{"compound": "Y3BiTe2", "space_group": "C2/m", "method": "r²SCAN+SOC", "DOS within ~0.2 eV of E_F [states/eV per atom]": 0.485}
{"compound": "C10H9BrCuNS", "space_group": "P-1", "method": "r²SCAN+rVV10 shifted to the HSE06 gap", "direct absorption edge (α = 1 μm⁻¹) [eV]": 3.24, "theoretical E_onset − E_g [eV]": 0.04, "direct absorption edge (α = 10 μm⁻¹) [eV]": 3.85, "α_dir(589 nm) [per μm]": 0.00, "theoretical maximum power conversion efficiency of a 0.5 μm thick solar cell from direct absorption [%]": 2.0}
{"compound": "orthorhombic Cr2Bi6O15", "space_group": "Ccc2", "method": "DFT (r2SCAN)", "C11 [GPa]": 48.9, "C12 [GPa]": 31.1, "C13 [GPa]": 19.5, "C22 [GPa]": 54.5, "C23 [GPa]": 17.5, "C33 [GPa]": 51.0}
{"compound": "monoclinic Bi3LaSe6", "space_group": "P21/m", "system": "Bi self-interstitial (Bi_{i}), defect formation energy minimized over growth conditions", "method": "r²SCAN+rVV10 with HSE06 band edges", "remark": "further charges may be stable", "formation energy (E_F = E_g/2) [eV]": 0.92}